Computed values

Q: What does r2SCAN give for tetragonal Ga2At3 [I41/amd, no. 141] (+0.75% biaxial strain in the (110) plane)?
A: The strain perpendicular to the (110) plane is -0.721 %.